First-principles data

* wurtzite BP: GGA-PBE unit cell volume 47.01 Å³, number of atoms in the cell 4
* cubic InAgCs2Cl6: GGA-PBEsol unit cell volume 1119 Å³, number of formula units Z 4, volume per atom 27.97 Å³
* monoclinic NpSr2Cs2O6 (C2/m): r2SCAN+U unit cell volume 470.8 Å³, number of formula units Z 2
* orthorhombic SnPbO2 (Pma2): rev-vdW-DF2 unit-cell volume (8 atoms) 150.2 Å³, volume per atom 18.78 Å³
* tetragonal VSiC2 (P-4m2): GGA-PBE cell volume 44.72 Å³, number of formula units Z 1
* NbAl5 (P6322): GGA-PBEsol volume of the conventional unit cell (12 atoms) 192.0 Å³
* monoclinic ErDy2Li3Se6 (C2/m): r²SCAN unit cell volume (Z = 2) 550.3 Å³
* monoclinic CuZnPb4O6 (C2/m): GGA-PBEsol unit cell volume 363.0 Å³, number of formula units Z 2, volume per atom 15.13 Å³
* Sr2HfNbO6 (P4/mmm): GGA-PBE conventional cell volume 138.0 Å³, number of formula units Z 1
* La2NiAlO6 (R-3): PET-OMat-S (machine-learned potential) volume of the unit cell (hexagonal axes) 347.6 Å³, number of formula units Z 3
* orthorhombic Ru5Si (Cmmm): GGA-PBEsol conventional cell volume (12 atoms) 159.2 Å³
* tetragonal CdMgSr10 (I4/mmm): MACE-MPA-0 (machine-learned potential) volume of the conventional unit cell 1159 Å³, number of formula units Z 2, volume per atom 48.31 Å³
* hexagonal GaB5N6 (P-62m): GFN1-xTB (tight binding) (remark: doubtful: it relaxed to a cell whose proportions differ from the given one's by over 8%) cell volume V 127.4 Å³, number of formula units Z 1
* tetragonal Li6BN2H3 (I4/mmm): r²SCAN volume of the conventional unit cell (24 atoms) 238.6 Å³
* rhombohedral Al3NO3 (R-3m): GGA-PBEsol unit-cell volume (hexagonal axes) 385.3 Å³, number of formula units Z 6
* monoclinic HgPBr (Cm): PBE+D3(BJ) unit cell volume 170.8 Å³, number of atoms in the cell 6
* orthorhombic HgBa2S5 (Pnma): HSE unit-cell volume 902.7 Å³, number of formula units Z 4
* SnGe3Te4 (R-3m): N12 unit-cell volume (hexagonal axes) 650.3 Å³, number of formula units Z 3, volume per atom 27.09 Å³
* orthorhombic Ni3Co2V4 (Fmm2): r²SCAN volume of the unit cell 412.5 Å³, number of formula units Z 4
* monoclinic CoAl7MoTa2 (Cm): r²SCAN cell volume (Z = 2) 330.9 Å³
* trigonal In2Cu3Ni (P-3m1): DFT-LDA volume of the unit cell (Z = 1) 81.70 Å³
* orthorhombic GaAlPSb (Pmc2_1): r²SCAN volume of the conventional unit cell 195.8 Å³, number of formula units Z 2, volume per atom 24.47 Å³
* orthorhombic CuCoTi (Cmcm): r²SCAN unit cell volume 148.7 Å³, number of atoms in the cell 12
* monoclinic ordered Mg0.5Cd0.25Zn0.25O (C2/m): SevenNet-l3i5 (machine-learned potential) conventional cell volume 172.6 Å³, number of atoms in the cell 16, volume per atom 10.79 Å³
* hexagonal Bi3Ag4Sb (P-6m2): GGA-PBEsol unit-cell volume (8 atoms) 194.7 Å³
* monoclinic SnCo2Ge (P2_1/c): r²SCAN cell volume V 236.3 Å³, number of formula units Z 4
* tetragonal Pu2Pa3O9 (I-4m2): r²SCAN unit cell volume (28 atoms) 405.7 Å³
* NaIn3 (I4/mmm): r2SCAN+rVV10 unit cell volume 197.7 Å³, number of formula units Z 2
* orthorhombic GaW (Cmcm): DFT-LDA unit cell volume (Z = 4) 117.7 Å³
* cubic AuMgLiSb (F-43m): r²SCAN unit-cell volume (16 atoms) 315.5 Å³
* monoclinic NdLa2Tl3Se6 (C2/m): r2SCAN+rVV10 cell volume 749.8 Å³, number of formula units Z 2
* rhombohedral RbAs4O6Br (R3m): r2SCAN+rVV10 cell volume V (hexagonal axes, Z = 3) 700.9 Å³